Computed values

Within r2SCAN with HSE06 band edges, Nb on Hf's site in HfZr3O8 in I-42m is found to have an acceptor ionization energy (-1/0) of 4.48 eV. Within r2SCAN with HSE06 band edges, Dy on the Ba site (Dy_Ba) in orthorhombic BaClNO₃ in Pnma, orthorhombic (remark: further charges may be stable; 4f levels left out) is found to have a transition level (-1/+1) above Ev of 3.60 eV and a transition level (-1/+1) below Ec of 1.30 eV. Within HSE, the Se vacancy (V_Se) in tetragonal AgCu₂NbSe₄ in P-42m, tetragonal is found to have a donor level (0/+1) above Ev of 0.31 eV, a donor ionization energy (0/+1) of 1.71 eV, an acceptor ionization energy (-1/0) of 1.86 eV and an acceptor level (-1/0) below Ec of 0.16 eV. Mg on the Cu site (Mg_Cu) in tetragonal BaCuSF (barium copper sulfur fluoride) in P4/nmm, tetragonal was studied in r2SCAN with HSE06 band edges, where its transition level (-1/+1) above Ev equals 2.54 eV and its transition level (-1/+1) below Ec equals 0.22 eV. A defect pair of Cl on the C site and Mg on the Si site (Cl_C–Mg_Si) in 4H-silicon carbide in P6₃mc, hexagonal was studied in HSE, where its donor level (0/+1) above Ev equals 2.48 eV, its donor ionization energy (0/+1) equals 0.66 eV, its acceptor ionization energy (-1/0) equals 2.80 eV and its acceptor level (-1/0) below Ec equals 0.34 eV. Within HSE, Al on the Ge site (Al_Ge) in zinc-blende Ge₀.₅Si₀.₅ in F-43m, cubic is found to have an acceptor ionization energy (-1/0) of 0.03 eV. As on the Y site (As_Y) in a-O₆₀Y₄₀ (mean over sites) was studied in HSE (remark: this method failed its lab check; a learned potential made the glass), where its double donor level (+1/+2) above Ev equals 2.94 eV, its double donor level (+1/+2) below Ec equals 2.21 eV, its donor level (0/+1) above Ev equals 1.47 eV, its donor ionization energy (0/+1) equals 3.68 eV, its acceptor ionization energy (-1/0) equals 3.98 eV and its acceptor level (-1/0) below Ec equals 1.18 eV. Within r2SCAN+rVV10 with HSE06 band edges, Cl on the O site (Cl_O) in rhombohedral O₉Te₄ in R-3, rhombohedral (site 18f at 0.03 0.18 0.9) is found to have a transition level (-1/+1) above Ev of 2.56 eV and a transition level (-1/+1) below Ec of 1.01 eV. The Se vacancy (V_Se) in tetragonal ordered Mg₀.₂Hg₀.₈Se in I-4m2, tetragonal (site 2c at 0 0.5 0.25) was studied in r2SCAN+rVV10 with HSE06 band edges, where its double donor level (+1/+2) above Ev equals 0.41 eV, its double donor level (+1/+2) below Ec equals 0.01 eV, its donor level (0/+1) above Ev equals 0.41 eV and its donor ionization energy (0/+1) equals 0.00 eV. Within HSE, Cl on the S site (Cl_S) in orthorhombic NdPS in Pnma, orthorhombic (site 4c at 0.48 0.25 0.69) (remark: 4f levels left out) is found to have a donor level (0/+1) above Ev of 0.75 eV and a donor ionization energy (0/+1) of 0.02 eV. Within HSE, Pb on the Bi site (Pb_Bi) in orthorhombic Ag₂BiSbSe₄ in Imma, orthorhombic is found to have an acceptor ionization energy (-1/0) of 0.00 eV and an acceptor level (-1/0) below Ec of 0.66 eV. N on the O site (N_O) in monoclinic BaIn₂O₄ in P2₁/c, monoclinic (site 4e at 0.46 0.6 0.19) was studied in HSE, where its triple donor level (+2/+3) above Ev equals 1.21 eV, its triple donor level (+2/+3) below Ec equals 1.57 eV, its acceptor ionization energy (-1/0) equals 1.62 eV and its acceptor level (-1/0) below Ec equals 1.16 eV.